## junction between Ag$_{0.5}$K$_{0.5}$NbO$_3$ and KSbO$_3$, strained to SrTiO$_3$ (001)
a dielectric-dependent hybrid+SOC results
hole barrier from the first layer into the second layer: 0.890 eV
theoretical E$_g$(first layer): 2.59 eV
theoretical E$_g$(second layer): 1.44 eV

## YCo2NiB (P4/mmm)
HISS results
polycrystalline Poisson's ratio ν (Hill average): 0.303
longitudinal sound velocity v$_l$ (polycrystalline): 6.279 km/s
transverse sound velocity v$_t$ of the polycrystalline aggregate: 3.336 km/s
Debye temperature from elastic constants: 486.6 K

## LaNi$_4$Sb$_2$ (P4$_2$/mnm, tetragonal)
DFT-r2SCAN results
elastic stiffness constant C$_{11}$: 149 GPa
elastic stiffness constant C$_{12}$: 92.8 GPa
elastic stiffness constant C$_{13}$: 104 GPa
elastic stiffness constant C$_{33}$: 184 GPa
elastic stiffness constant C$_{44}$: 60.5 GPa
elastic stiffness constant C$_{66}$: 63.6 GPa

## ZnHfN2 (R-3m), (11-20) surface, 9.9 Å film
LAK results
valence band maximum below the vacuum level: 4.53 eV

## Sr4AsPCl2 (P2/m)
r2SCAN+SOC results
hole-band spin splitting: 0.00 meV
linear spin-splitting coefficient for holes: 0.00 eV Å
spin-orbit-induced spin splitting in the conduction band: 0.00 meV
CB spin-splitting coefficient α: 0.00 eV Å

## Fe$_3$Co$_4$ (I4/mmm, tetragonal)
DFT-r2SCAN results
elastic shear modulus: 122 GPa
modulus of elasticity: 306 GPa

## In$_2$Ti$_2$O$_7$ (C2/m, monoclinic)
DFT-r2SCAN results
enthalpy of formation: -2.62 eV per atom

## Pd$_4$PtAg$_5$ (P$\bar{1}$, triclinic)
DFT-r2SCAN results
ρλ along the worst axis: 18.1 ×10⁻¹⁶ Ω m²

## Li$_2$ZnScInSe$_4$S (Cm, monoclinic)
DFT-r2SCAN results
average electronic part of the relative permittivity: 5.254
mean long-wavelength refractive index: 2.292

## Na2GeTeS4 (I-4)
DFT-r2SCAN results
m$_n$* parallel to the (001) plane: 0.96 mₑ
electron effective mass along c: 4.5 mₑ

## Cu$_2$MoSe$_4$ (I$\bar{4}$2m, tetragonal)
an optimally tuned hybrid (PBE-based) results
tuned short-range Hartree–Fock exchange fraction: 21.2 %
position variance ⟨r²⟩ − ⟨r⟩² of the tuning Wannier function: 2.76 Å²

## Zn$_2$TeSe (I$\bar{4}$2d, tetragonal)
r2SCAN+rVV10 results
bulk elastic modulus: 59 GPa

## RbBiS$_2$ (R$\bar{3}$m, rhombohedral), n-type conduction
r2SCAN+SOC results
remark: The undoped crystal's own electrons and holes change the coefficient by 10 μV/K or more up to 10¹⁸ per cm³ at 900 K, and the second set's often at heavier doping and lower temperature too. Those values hang on the gap, and on giving electrons and holes the same relaxation time. r2SCAN usually makes a gap too narrow. HSE06 gives these bands a gap of 1.49 eV
900 K Seebeck coefficient when doped to 1e+18 carriers per cubic centimeter: -535 μV K⁻¹
900 K Seebeck coefficient when doped to 1e+19 carriers per cubic centimeter: -355 μV K⁻¹
900 K Seebeck coefficient when doped to 1e+20 carriers per cubic centimeter: -171 μV K⁻¹

## KRhSe$_2$ (R3m, rhombohedral)
DFT-HSE06 results
enthalpy of formation: -0.92 eV per atom

## MgCdTe2 (Pmc21), interstitial Cd
DFT-HSE06 results
remark: further charges may be stable
E(+/2+) - E$_{VBM}$: 1.01 eV
E$_{CBM}$ - E(+/2+): 1.40 eV
E(0/+) - E$_{VBM}$: 1.45 eV
E$_{CBM}$ - E(0/+): 0.96 eV

## HfMoTiN$_3$ (P$\bar{3}$m1, trigonal)
PET-OMAD-S (machine-learned potential) results
lowest zone-center optical phonon frequency (negative if imaginary): 71.88 cm-1

## GdBiO3 (R-3)
DFT-r2SCAN results
6p-projected electron count per Bi site in the occupied bands: 1.4
centre of gravity of the occupied Bi 6p states with respect to the top of the valence band: -3.56 eV
2p-projected electron count per O site in the occupied bands: 4.9
centre of gravity of the occupied O 2p states with respect to the top of the valence band: -2.27 eV

## In4Al2As5Sb (P3m1), neutral In-on-As antisite (site 1 of 5), 36-atom cell
DFT-r2SCAN results
remark: doubtful: the moment doesn't fit the electron count, so bands are partly filled on this k-mesh
net spin magnetization integrated over the cell: 1.111 Bohr magnetons
maximum local spin moment: 0.166 Bohr magnetons

## MgPt$_2$Ga (I4/mmm, tetragonal)
DFT-r2SCAN results
elastic shear modulus: 65.8 GPa
modulus of elasticity: 175 GPa
Poisson's ratio (μ): 0.33
mass density: 13.5 g/cm³
bulk modulus under hydrostatic loading: 171 GPa
A$_U$: 1.4

## Pd$_4$GeSi (P4mm, tetragonal)
r2SCAN+rVV10 results
DOS within ~0.2 eV of E$_F$: 0.155 states/eV per atom

## BaLa2TiO5 (Immm)
r2SCAN+U results
enthalpy of formation: -3.34 eV per atom

## SrLaF5 (P4/mmm)
G0W0+BSE results
remark: doubtful
binding energy E$_{bind}$ of the lowest momentum-direct exciton: 1.571 eV
energy of the first bright exciton: 7.046 eV
589 nm refractive index with excitonic contributions included: 1.633

## Ca$_3$ZnO (Pm$\bar{3}$m, cubic), (211) facet
DFT-r2SCAN results
surface formation energy: 0.80 J/m^2

## CoRhPd (Cmcm, orthorhombic)
DFT-r2SCAN results
free-carrier plasma energy without interband screening: 5.49 eV
minimum unscreened plasma energy over polarizations: 4.70 eV
energy of the lowest plasmon mode: 8.16 eV
plasmonic quality factor −ε$_1$/ε$_2$ at 633 nm: 0.40
total solar absorptance of an opaque surface: 30 %
luminous transmittance of a 10 nm thick film: 13 %

## YCo$_5$(0001) on a Mg$_2$Si(111) substrate
r2SCAN+rVV10 results
remark: this method failed a lab check: work of separation
work of separation per unit area: 2.42 J/m^2

## IrPdPt (P4/nmm, tetragonal)
r2SCAN+rVV10, from the optical spectrum results
free-carrier plasma energy: 6.70 eV

## K$_2$AgVSe$_4$ (Fddd, orthorhombic)
r2SCAN+rVV10 results
3p-projected electron count per K site in the occupied bands: 6.0
centre of gravity of the occupied K 3p states with respect to the top of the valence band: -13.61 eV
4d-projected electron count per Ag site in the occupied bands: 9.7
centre of gravity of the occupied Ag 4d states with respect to the top of the valence band: -3.92 eV
3d-projected electron count per V site in the occupied bands: 3.8
centre of gravity of the occupied V 3d states with respect to the top of the valence band: -2.31 eV

## BiAsS$_3$ (Pnma, orthorhombic)
r2SCAN+SOC results
remark: The undoped crystal's own electrons and holes change the coefficient by 10 μV/K or more up to 10¹⁹ per cm³ at 900 K, and the second set's often at heavier doping and lower temperature too. Those values hang on the gap, and on giving electrons and holes the same relaxation time. r2SCAN usually makes a gap too narrow. HSE06 gives these bands a gap of 1.29 eV
intrinsic Seebeck coefficient along the a axis at 600 K: -295 μV K⁻¹
Seebeck coefficient S$_b$ of the undoped material at 600 K: -674 μV K⁻¹
Seebeck coefficient S$_b$ of the undoped material at 900 K: -462 μV K⁻¹
Seebeck coefficient along c at zero doping and T = 600 K: 565 μV K⁻¹
Seebeck coefficient along c at zero doping and T = 900 K: 391 μV K⁻¹

## Cs$_2$PtH$_4$ (P4$_2$/mnm, tetragonal)
DFT-r2SCAN results
ratio of bulk to shear moduli (K/G): 2.69
longitudinal wave velocity: 2.11 km/s
transverse acoustic velocity: 1.05 km/s
v$_m$: 1.18 km/s
Debye temperature: 122 K
κ$_{min}$: 0.28 W/mK

## CeZnIn (P63/mmc)
DFT-r2SCAN results
density of states at the Fermi level: 0.38 per eV per atom

## CsCuNiF$_5$ (Imma, orthorhombic)
r2SCAN+U results
Cu atomic magnetic moment μ(Cu): -0.73 Bohr magnetons
Ni atomic magnetic moment μ(Ni): 1.74 Bohr magnetons

## BiS (bismuth monosulfide) (Cm, monoclinic)
r2SCAN+rVV10 results
bulk elastic modulus: 33 GPa